Calculated properties

With rev-vdW-DF2, we obtain for HfSnPt2Se8 (hafnium tin platinum selenide) in P2/m a unit cell volume (Z = 1) of 281.8 Å³.
Calculations on zinc-blende gallium(III) nitride with PBEsol+D3(BJ) yield a unit cell volume (8 atoms) of 93.35 Å³.
Calculations on hexagonal mercury oxide with PBE+D3(BJ) yield a unit cell volume (6 atoms) of 100.9 Å³ and a volume per atom of 16.82 Å³.
Calculations on Ca3Ag2F8 (calcium silver fluoride) in P2/m with PBEsol yield a unit cell volume of 231.6 Å³, a number of atoms in the cell of 13 and a volume per atom of 17.81 Å³.
Calculations on Sr4Zn intermetallic in Pm-3m with MS2 yield a unit-cell volume (5 atoms) of 247.6 Å³ and a volume per atom of 49.52 Å³.
With PBE+U, we obtain for Cu2CoInF7 (copper cobalt indium fluoride) in Imma a volume of the unit cell of 606.3 Å³ and a number of atoms in the cell of 44.
With MS2, we obtain for Mg3SrSiN4 in I4_1/a a cell volume of 1788 Å³ and a number of atoms in the cell of 144.
With r2SCAN, we obtain for Cu4CdZnSn2S8 in P-42m a unit-cell volume of 328.2 Å³ and a number of atoms in the cell of 16.
With r2SCAN+rVV10, we obtain for Mg2HgAs2 (magnesium mercury arsenide) in Ibca a unit cell volume of 1938 Å³ and a number of formula units Z of 16.
Calculations on Co2AlGe (cobalt aluminum germanide) in P4/mmm with r2SCAN yield a unit-cell volume of 46.15 Å³ and a number of atoms in the cell of 4.
Calculations on RuGa2 intermetallic in Fddd with MS2 yield a cell volume V of 332.9 Å³ and a number of formula units Z of 8.
With PBEsol, we obtain for AgAsF4 in Pmn2_1 a unit cell volume (12 atoms) of 153.7 Å³.
With r2SCAN, we obtain for Ti2BO in I4_1/amd a conventional cell volume (Z = 8) of 319.4 Å³ and a volume per atom of 9.980 Å³.
With PBEsol, we obtain for Nb2CaSrN2O4 in I4mm a unit cell volume of 271.4 Å³ and a number of formula units Z of 2.
Calculations on YN in F-43m with r2SCAN yield a unit cell volume (Z = 4) of 146.3 Å³ and a volume per atom of 18.29 Å³.
With r2SCAN, we obtain for FrPaO3 (francium protactinium oxide) in Pm-3m a volume of the conventional unit cell of 88.65 Å³ and a number of formula units Z of 1.